Calculated properties

Within DFT-PBE, AlIn3Sb3N (space group R3m) is found to have a conventional cell volume (hexagonal axes) of 678.6 Å³ and a number of formula units Z of 3.
Within DFT-r2SCAN, trigonal K3V5O14 (potassium pentavanadate) (space group P31m) is found to have a unit-cell volume (22 atoms) of 327.8 Å³.
monoclinic RhPt2Al2 (space group C2/m) was studied in DFT-PBEsol, where its volume of the unit cell (Z = 2) equals 149.1 Å³.
Within DFT-PBEsol, monoclinic Cu2Ga4P2Se3S (space group C2) is found to have a unit cell volume (24 atoms) of 490.8 Å³.
Within rev-vdW-DF2, orthorhombic SO2 (sulfur dioxide) (space group Aea2) is found to have a unit cell volume of 207.2 Å³ and a number of formula units Z of 4.
SrSn2Se4 (space group Fdd2) was studied in r2SCAN0 (remark: it relaxed far from the starting structure), where its unit-cell volume equals 6991 Å³, its number of atoms in the cell equals 224 and its volume per atom equals 31.21 Å³.
Within DFT-PBE, tetragonal TaNbC2 (space group P4/mmm) is found to have a unit cell volume of 44.93 Å³ and a number of formula units Z of 1.
Within DFT (LDA), orthorhombic AlBNAs (space group Pmm2) is found to have a unit cell volume (Z = 1) of 47.28 Å³.
Within MACE-MPA-0 (machine-learned potential), rhombohedral Zn3Ga2O6 (space group R3m) is found to have a conventional cell volume (hexagonal axes, 33 atoms) of 382.8 Å³.
Within LAK, cubic HfRh2Al (space group Fm-3m) is found to have a unit cell volume (Z = 4) of 253.0 Å³ and a volume per atom of 15.81 Å³.
orthorhombic AgAlTe2 (silver aluminum telluride) (space group Pmn21) was studied in DFT-r2SCAN, where its unit cell volume equals 248.4 Å³ and its number of formula units Z equals 2.
Within r2SCAN+rVV10, monoclinic PbS2O8 (space group C2/m) is found to have a unit-cell volume of 286.6 Å³ and a number of formula units Z of 2.
Within SevenNet-l3i5 (machine-learned potential), rhombohedral CaHfO2F2 (space group R3m) is found to have a cell volume (hexagonal axes, Z = 3) of 224.9 Å³ and a volume per atom of 12.49 Å³.
cubic PtCuBe4 (space group F-43m) was studied in MS2, where its unit cell volume equals 222.7 Å³ and its number of atoms in the cell equals 24.
Cd2HgZnS2Se2 (space group Aem2) was studied in Stillinger-Weber (force field), where its cell volume V equals 800.5 Å³, its number of formula units Z equals 4 and its volume per atom equals 25.01 Å³.
Within PET-MAD-S 1.6 (machine-learned potential), tetragonal Pb4CdSe5 (space group I4/m) is found to have a volume of the unit cell (20 atoms) of 565.7 Å³.
tetragonal Mg4Zn3In (space group P4/mmm) was studied in vdW-DF-C09, where its unit cell volume equals 148.4 Å³, its number of atoms in the cell equals 8 and its volume per atom equals 18.55 Å³.
rock-salt lithium hydride was studied in DFT-r2SCAN, where its volume of the conventional unit cell (8 atoms) equals 64.24 Å³ and its volume per atom equals 8.030 Å³.
Within MACE-MPA-0 (machine-learned potential), orthorhombic SrFe2O3 (space group Cmmm) is found to have a unit cell volume of 177.3 Å³ and a number of atoms in the cell of 12.
Within DFT-r2SCAN, hexagonal CeAgSn (space group P63mc) is found to have a unit cell volume of 155.3 Å³, a number of formula units Z of 2 and a volume per atom of 25.88 Å³.
Li3MgIr4Zn4 (space group Cm) was studied in DFT-PBEsol, where its unit-cell volume equals 323.1 Å³ and its number of formula units Z equals 2.
monoclinic Pd2PtZn2O8 (space group C2/m) was studied in DFT-r2SCAN, where its cell volume (26 atoms) equals 297.1 Å³ and its volume per atom equals 11.43 Å³.
Within r2SCAN+U, monoclinic CsWCl6 (cesium hexachlorotungstate(V)) (space group C2/c) is found to have a cell volume V (32 atoms) of 954.9 Å³.
Within DFT-r2SCAN, cubic Zr6Pt7Al16 (space group Fm-3m) is found to have a conventional cell volume (116 atoms) of 1885 Å³.
Within BLYP, orthorhombic CuAuIn (space group Imma) is found to have a unit cell volume of 256.5 Å³ and a number of atoms in the cell of 12.
trigonal AgNi2InSb (space group P3m1) was studied in DFT-PBEsol, where its unit cell volume equals 83.38 Å³ and its number of formula units Z equals 1.
Within DFT-r2SCAN, tetragonal BaMn2As2 (barium manganese arsenide) (space group I4/mmm) is found to have a cell volume (10 atoms) of 235.5 Å³.
hexagonal Fr3OI (space group P63/mmc) was studied in DFT-PBEsol, where its conventional cell volume (10 atoms) equals 411.2 Å³.
Within DFT-r2SCAN, HfV2Pd9 (space group I4/mmm) is found to have a unit cell volume of 361.0 Å³ and a number of formula units Z of 2.
Within DFT-r2SCAN, orthorhombic ZnAl2GeAs4 (space group Cmc21) is found to have a unit cell volume (Z = 4) of 727.4 Å³.
Within r2SCAN+D3(BJ), triclinic C10H5ClO3 (space group P-1) is found to have a conventional cell volume of 405.2 Å³ and a number of formula units Z of 2.
triclinic Hg2P2O7·2H2O (space group P-1) was studied in DFT-r2SCAN, where its unit cell volume equals 380.1 Å³ and its number of formula units Z equals 2.